First-principles data

[an independent-particle absorption spectrum with spin-orbit coupling (r²SCAN, with HSE06's shift)] SbB3S6 (P-1, triclinic), gap: HSE06, wavelength: 589, thickness: 500: calculated height of the onset of absorption above the band gap with spin-orbit coupling = 0.05 eV, refractive index at 589 nm with spin-orbit coupling = 2.40, birefringence at 589 nm with spin-orbit coupling = 0.608